First-principles data

compound & symmetry & theory & result & lab value \\
\hline
Mn$_2$FeReO$_8$ & No. 3 & r2SCAN+U & density 6.31 g/cm³; energy above competing phases 77 meV/atom; states at Fermi level 0.01 per eV per atom & - \\
CaOs$_2$B$_2$ & No. 70 & r2SCAN & density 9.99 g/cm³; energy above competing phases 50 meV/atom; cohesive energy 6.44 eV/atom; states at Fermi level 0.53 per eV per atom & - \\
Li$_5$Mo$_6$O$_{12}$ & No. 2 & r2SCAN+U & density 5.40 g/cm³; energy above competing phases 36 meV/atom & - \\
CoCu$_3$In$_2$ & No. 194 & r2SCAN & density 8.99 g/cm³; energy above competing phases 129 meV/atom; cohesive energy 3.44 eV/atom; states at Fermi level 0.29 per eV per atom & - \\
ScFe$_6$Co$_6$ & No. 12 & PBE & density 7.77 g/cm³; energy above competing phases 72 meV/atom; cohesive energy 4.96 eV/atom; states at Fermi level 0.64 per eV per atom & - \\
TlInPo$_2$ & No. 140 & r2SCAN+rVV10 & density 8.87 g/cm³; cohesive energy 2.81 eV/atom & - \\
Li$_2$TaNbO$_6$ & No. 146 & r2SCAN & density 5.71 g/cm³; energy above competing phases 43 meV/atom; cohesive energy 6.29 eV/atom & - \\
Tl$_2$MnF$_6$ & No. 225 & r2SCAN+U & density 6.27 g/cm³; energy above competing phases -4 meV/atom & - \\
AuNbI$_6$ & No. 9 & r2SCAN+rVV10 & density 5.90 g/cm³; energy above competing phases 19 meV/atom; cohesive energy 2.80 eV/atom & - \\
K$_2$TiSiO$_5$ & No. 36 & r2SCAN & density 2.44 g/cm³; energy above competing phases 34 meV/atom; cohesive energy 5.61 eV/atom & - \\
Li6SiO4Cl2 & F-43m & r2SCAN+rVV10 & density 2.15 g/cm³; energy above competing phases 35 meV/atom; cohesive energy 4.60 eV/atom & - \\
LiPtH & No. 123 & r2SCAN & density 11.61 g/cm³; cohesive energy 3.68 eV/atom; states at Fermi level 0.203 per eV per atom & - \\
silicon pyrophosphate & No. 14 & r2SCAN & density 3.56 g/cm³; energy above competing phases 63 meV/atom; cohesive energy 5.58 eV/atom & density = 3.046 g/cm³ (AIII, monoclinic, single crystal, X-ray density, X-ray diffraction) \\
CsCuMgS$_2$ & No. 119 & r2SCAN+rVV10 & density 4.09 g/cm³; energy above competing phases -6 meV/atom; cohesive energy 3.81 eV/atom & - \\
β-tellurium dioxide & - & r2SCAN+rVV10 & density 5.80 g/cm³; energy above competing phases 7 meV/atom; cohesive energy 3.85 eV/atom & density = 5.9 g/cm³ (tellurite); TeO2 (P41212): cohesive energy = 3.57 eV per atom (heats of formation) \\
scandium oxychloride & No. 166 & r2SCAN+rVV10 & density 3.29 g/cm³; energy above competing phases -55 meV/atom; cohesive energy 6.14 eV/atom & - \\
strontium oxide & No. 187 & r2SCAN & density 5.09 g/cm³; energy above competing phases 205 meV/atom; cohesive energy 5.09 eV/atom & SrO (Fm-3m): cohesive energy = 5.19 eV per atom; SrO (cubic, Fm-3m): density = 5.1 g/cm³ (298 K) \\
2H-AgFeO2 & P63/mmc & r2SCAN+U & density 6.50 g/cm³ & AgFeO2 (delafossite, R-3m): density = 6.39 g/cm³ (single crystal, Berman balance in toluene) \\
K$_2$AgCuO$_4$ & No. 38 & r2SCAN+rVV10 & density 3.73 g/cm³; cohesive energy 3.54 eV/atom & - \\
rubidium hexafluorohafnate & No. 15 & r2SCAN & density 5.46 g/cm³; cohesive energy 5.16 eV/atom & - \\
Li2MgBi & F-43m & r2SCAN & density 4.62 g/cm³; energy above competing phases 213 meV/atom; states at Fermi level 0.27 per eV per atom & - \\
WOF$_3$ & No. 5 & r2SCAN+U+rVV10 & density 6.61 g/cm³; energy above competing phases 90 meV/atom & - \\
Cs$_4$EuMgTe$_4$ & No. 23 & PBE & density 4.06 g/cm³; energy above competing phases -22 meV/atom; cohesive energy 2.76 eV/atom & - \\
aluminum fluoride & No. 140 & r2SCAN & density 3.07 g/cm³; energy above competing phases 6 meV/atom; cohesive energy 5.42 eV/atom & AlF3 (R-3c): density = 3.07 g/cm³ (288 to 298 K), cohesive energy = 5.35 eV per atom (heats of formation) \\
HfPd$_2$Zn & No. 225 & r2SCAN & density 11.84 g/cm³; cohesive energy 4.69 eV/atom; states at Fermi level 0.49 per eV per atom & - \\
NbVSi & No. 62 & r2SCAN & density 6.50 g/cm³; cohesive energy 5.97 eV/atom; states at Fermi level 0.383 per eV per atom & - \\
MoVC & No. 156 & PBEsol & density 7.700 g/cm³; mean distance to the nearest neighbour 2.038 Å; lattice constant a 2.955 Å; lattice constant c 4.533 Å; mean distance from the Mo site to its 3 nearest neighbours 2.094 Å & - \\
SrNi & No. 194 & r2SCAN & density 4.08 g/cm³; cohesive energy 3.26 eV/atom; states at Fermi level 0.55 per eV per atom & - \\
CsZnCO$_{3}$F & P3, #143 & r2SCAN & density 3.96 g/cm³; cohesive energy 4.71 eV/atom & - \\
Ag$_2$CuTaS$_4$ & No. 111 & r2SCAN & density 4.82 g/cm³; energy above competing phases -6 meV/atom; cohesive energy 4.31 eV/atom & - \\
RbBaIrH6 & R-3m & r2SCAN & density 5.03 g/cm³; energy above competing phases -48 meV/atom; cohesive energy 3.29 eV/atom & - \\
BaPdHg$_2$ & No. 63 & r2SCAN & density 10.30 g/cm³; cohesive energy 2.35 eV/atom; states at Fermi level 0.46 per eV per atom & - \\